Computed values

DFT (PBEsol) run on trigonal Ir7Ti5 (P-3m1) finished: volume of the unit cell = 185.5 Å³, number of formula units Z = 1
r2SCAN meta-GGA run on monoclinic Cd3LiO4Tl (Cm) finished: volume of the unit cell = 273.5 Å³, number of formula units Z = 2
RPBE run on cubic Ni3RuSi8 (Pm-3m) finished: volume of the unit cell (Z = 1) = 168.7 Å³
r²SCAN+rVV10 run on HfTiS4 (C2/c) finished: volume of the unit cell = 500.4 Å³, number of formula units Z = 4
HSE06 hybrid DFT run on rhombohedral Al2Cu4Ir (R-3m) finished: volume of the unit cell (hexagonal axes) = 279.5 Å³, number of formula units Z = 3
r2SCAN meta-GGA run on YLuCl2F4 (I4/mmm) finished: volume of the unit cell = 387.2 Å³, number of atoms in the cell = 16
r2SCAN meta-GGA run on Ba2SrIn2O6 (C2/m) finished: volume of the unit cell = 418.8 Å³, number of formula units Z = 2
DFT-LDA run on tetragonal Pb3SeSnTe3 (P4/mmm) finished: volume of the unit cell = 247.6 Å³, number of atoms in the cell = 8, volume per atom = 30.95 Å³